Calculations on FeNi2Te3 in R-3c with SevenNet-0 (machine-learned potential) yield a unit-cell volume (hexagonal axes, Z = 6) of 657.2 Å³.
With PET-OMat (a learned potential that was trained on PBE), at its own relaxed structure and not DFT's, we obtain for tetragonal lanthanum tetraboride in P4/mbm a unit-cell volume (Z = 4) of 222.8 Å³.
Calculations on tetragonal CoScC$_{2}$ in P4/nmm with DFT (r2SCAN) yield a unit-cell volume (8 atoms) of 79.96 Å³.
With hybrid DFT (HSE06), we obtain for monoclinic SnLa$_{4}$Ge$_{3}$ in Cm a unit-cell volume of 451.5 Å³ and a number of formula units Z of 2.
With DFT (r2SCAN), we obtain for monoclinic InAu$_{4}$ in P2$_{1}$/c a unit-cell volume (Z = 2) of 202.6 Å³ and a volume per atom of 20.26 Å³.
With r2SCAN+rVV10, we obtain for orthorhombic strontium hydride a unit-cell volume (12 atoms) of 175.7 Å³.
With optB86b-vdW, we obtain for orthorhombic HfBeTe in Cmcm a unit-cell volume (12 atoms) of 238.1 Å³.
With hybrid DFT (HSE06), we obtain for YNi4Ga in Cmmm a unit-cell volume of 166.3 Å³ and a number of formula units Z of 2.
Calculations on trigonal In$_{2}$Sc$_{3}$Mg in P$\bar{3}$m1 with DFT (r2SCAN) yield a unit-cell volume (12 atoms) of 268.0 Å³.
Calculations on monoclinic Mg$_{5}$CaSe$_{6}$ in C2/m with SevenNet-l3i5+D3(BJ) (machine-learned potential) yield a unit-cell volume of 501.4 Å³ and a number of formula units Z of 2.
With DFT (r2SCAN), we obtain for tetragonal Pt$_{2}$NpSi$_{2}$ in I4/mmm a unit-cell volume (Z = 2) of 178.9 Å³ and a volume per atom of 17.89 Å³.
With hybrid DFT (HSE06), we obtain for AlMo7 in P4/mmm a unit-cell volume (Z = 1) of 122.4 Å³ and a volume per atom of 15.30 Å³.
With DFT (PBEsol), we obtain for trigonal TiAgKF$_{6}$ in P312 a unit-cell volume of 156.7 Å³ and a number of formula units Z of 1.
With DFT (r2SCAN), we obtain for tetragonal Ni$_{4}$LaGe$_{2}$ in I4/mcm a unit-cell volume of 409.9 Å³ and a number of atoms in the cell of 28.
Calculations on monoclinic ordered Zn$_{0.5}$Cd$_{0.5}$S$_{0.75}$Se$_{0.25}$ in Cm with optB88-vdW yield a unit-cell volume of 383.6 Å³ and a number of atoms in the cell of 16.
With hybrid DFT (HSE06), we obtain for rhombohedral Sn$_{4}$Cu$_{2}$Bi in R$\bar{3}$m a unit-cell volume (hexagonal axes, 21 atoms) of 508.3 Å³.